{"formula": "SbSc5Se4", "sg": "Immm", "xc": "r2SCAN meta-GGA", "λ_dip (reflectance) [nm]": 540, "reflectivity at the dip [%]": 21}
{"formula": "Se3Te4Y8Zn", "sg": "R-3m", "xc": "r²SCAN+rVV10", "λ_dip (reflectance) [nm]": 470, "reflectivity at the dip [%]": 23}
{"formula": "BiNi2Sn", "sg": "Pmmn", "xc": "r2SCAN meta-GGA", "λ_dip (reflectance) [nm]": 520, "reflectivity at the dip [%]": 51}
{"formula": "Ta2NbMo", "sg": "Fm-3m", "xc": "r2SCAN meta-GGA", "λ_dip (reflectance) [nm]": 540, "reflectivity at the dip [%]": 49}
{"formula": "Er4Co3Ga16", "sg": "P4/mmm", "xc": "r2SCAN meta-GGA", "λ_dip (reflectance) [nm]": 570, "reflectivity at the dip [%]": 57}
{"formula": "Al2CaCu", "sg": "Cmcm", "xc": "r2SCAN meta-GGA", "λ_dip (reflectance) [nm]": 670, "reflectivity at the dip [%]": 52}
{"formula": "Cl6FrIr", "sg": "R-3m", "xc": "r²SCAN+rVV10", "λ_dip (reflectance) [nm]": 600, "reflectivity at the dip [%]": 4}
{"formula": "CuPd2Zr2", "sg": "P4/mbm", "xc": "r2SCAN meta-GGA", "λ_dip (reflectance) [nm]": 450, "reflectivity at the dip [%]": 48}
{"formula": "MnPtTi2", "sg": "P4/mmm", "xc": "r2SCAN meta-GGA", "λ_dip (reflectance) [nm]": 480, "reflectivity at the dip [%]": 40}
{"formula": "Al4NiPtSr2", "sg": "Amm2", "xc": "r2SCAN meta-GGA", "λ_dip (reflectance) [nm]": 460, "reflectivity at the dip [%]": 40}
{"formula": "CaTiPd6", "sg": "P4/mmm", "xc": "r2SCAN meta-GGA", "λ_dip (reflectance) [nm]": 480, "reflectivity at the dip [%]": 53}
{"formula": "LiSe2Zr", "sg": "P-3m1", "xc": "r2SCAN meta-GGA", "λ_dip (reflectance) [nm]": 740, "reflectivity at the dip [%]": 10}
{"formula": "YMgAu4Al2", "sg": "R-3m", "xc": "r2SCAN meta-GGA", "λ_dip (reflectance) [nm]": 440, "reflectivity at the dip [%]": 54}
{"formula": "Co6FeGa", "sg": "P-6m2", "xc": "r2SCAN meta-GGA", "λ_dip (reflectance) [nm]": 610, "reflectivity at the dip [%]": 62}
{"formula": "AgCZr2", "sg": "R-3m", "xc": "r2SCAN meta-GGA", "λ_dip (reflectance) [nm]": 540, "reflectivity at the dip [%]": 32}
{"formula": "Ag3Ba4", "sg": "R-3m", "xc": "r2SCAN meta-GGA", "λ_dip (reflectance) [nm]": 600, "reflectivity at the dip [%]": 17}